crystal, functional, remark, phononic thermal conductivity k_ph at 300 K [W/(m K)]
amorphous Ni75Cu17Si8, r²SCAN, a learned potential made the glass; some cells are partly ordered; this method failed its lab check, 1
Fe₆₅B₂₉P₆ amorphous alloy (at.%), r²SCAN, a learned potential made the glass; this method failed its lab check, 0.82
Fe₇₂Zr₁₃Co₆P₉ amorphous alloy (at.%), r²SCAN, a learned potential made the glass; this method failed its lab check, 0.76
Co₆₅Cr₂₃Hf₁₂ amorphous alloy (at.%), r²SCAN, a learned potential made the glass; this method failed its lab check, 0.71